HSE predicts that V7W6 (R-3m) has a density of states within about 0.4 eV of the Fermi level of 0.552 states/eV per atom.
r2SCAN-L gives MoCoSi (Pnma) a density of states within about 0.4 eV of the Fermi level of 0.840 states/eV per atom.
HSE03 predicts that Zr3Ru3Si2Ge (P-62m) (P-62m atomic arrangement with 42% mixed pairs) has a density of states within about 0.4 eV of the Fermi level of 0.380 states/eV per atom.
HSE gives Li2CaY3S6 (C2/m) a density of states within about 0.4 eV of the Fermi level of 0.203 states/eV per atom.
AM05 gives Sr2Au3Al6 (P31m) a density of states within about 0.4 eV of the Fermi level of 0.423 states/eV per atom.
r²SCAN gives YRuAl11 (P-1) a density of states within about 0.4 eV of the Fermi level of 0.386 states/eV per atom.
GGA-PBEsol gives a Ge atom occupying a Si lattice site in Fe2Al3Si (Fd-3m) (substituted fraction x = 1/4) a density of states within about 0.4 eV of the Fermi level of 0.602 states/eV per atom.
GGA-PBEsol predicts that Pd5Pt3Si (Imm2) has a density of states within about 0.4 eV of the Fermi level of 0.978 states/eV per atom.
GGA-PBEsol gives a Pb atom occupying a Sn lattice site (site 6 of 8) in Au5Cu3Sn8 (P3m1) (substituted fraction x = 1/24) a density of states within about 0.4 eV of the Fermi level of 0.344 states/eV per atom.
TPSS gives NaPdAu3C6N6 (P312) (remark: doubtful: the average over energy may be far from the value at the Fermi level itself, and can even change the other way) a density of states within about 0.4 eV of the Fermi level of 0.329 states/eV per atom.
HISS predicts that ordered Hf0.5Zr0.5V5 (C2/m) has a density of states within about 0.4 eV of the Fermi level of 1.029 states/eV per atom.
r²SCAN predicts that a Cu atom occupying a Co lattice site (site 3 of 3) in Co3Pt2Pd2Ni (P-4m2) (substituted fraction x = 1/12) has a density of states within about 0.4 eV of the Fermi level of 0.849 states/eV per atom, a spin polarisation near the Fermi level of -64.92 %, a net spin moment of the cell of 32.73 μB and a largest spin moment on one atom of 2.293 μB.
rVV10 gives a Nb atom occupying a W lattice site (next to 3 Se and 3 Te) in TaW3Se6Te2 (P-6m2) (substituted fraction x = 1/9) a density of states within about 0.4 eV of the Fermi level of 0.375 states/eV per atom.
HSE gives BaZn5 (Cmcm) a density of states within about 0.4 eV of the Fermi level of 0.342 states/eV per atom.
optB88-vdW gives orthorhombic La2CuO4 a density of states within about 0.4 eV of the Fermi level of 0.159 states/eV per atom.
HSE gives a neutral N interstitial in Mn2AuC (P63/mmc) (32-atom cell) a density of states within about 0.4 eV of the Fermi level of 0.329 states/eV per atom, a spin polarisation near the Fermi level of -14.09 %, a net spin moment of the cell of 48.6 μB and a largest spin moment on one atom of 3.249 μB.
AM05 gives a neutral S-site vacancy in FeCo2S4 (I41/amd) (cell size N_atoms = 28) a density of states within about 0.4 eV of the Fermi level of 0.828 states/eV per atom, a spin polarisation near the Fermi level of -24.55 %, a net spin moment of the cell of 9.783 μB and a largest spin moment on one atom of 2.897 μB.
LDA gives SrGaB2O6 (R-3) a density of states within about 0.4 eV of the Fermi level of 0.575 states/eV per atom.
optB88-vdW predicts that W4Cr9 (R-3m) has a density of states within about 0.4 eV of the Fermi level of 1.150 states/eV per atom.
r2SCAN+SOC predicts that Y5Sn3N8 (R-3m) has a density of states within about 0.4 eV of the Fermi level of 0.427 states/eV per atom.
LDA predicts that ordered In2.5Ga0.5S4 (I-4) (at 6 gigapascals) has a density of states within about 0.4 eV of the Fermi level of 0.199 states/eV per atom.
GAM predicts that a Ba atom occupying a Sr lattice site (site 2 of 4) in ordered Sr0.7Ca0.3 (P-1) (substituted fraction x = 1/21) has a density of states within about 0.4 eV of the Fermi level of 1.248 states/eV per atom.
rVV10 gives a Pd atom occupying a Ru lattice site (site 2 of 3) in Ru5NiAl6 (P4/mmm) (substituted fraction x = 1/20) a density of states within about 0.4 eV of the Fermi level of 0.610 states/eV per atom.
GGA-PBEsol gives Ca8Li6AlCd (Cmmm) a density of states within about 0.4 eV of the Fermi level of 0.806 states/eV per atom.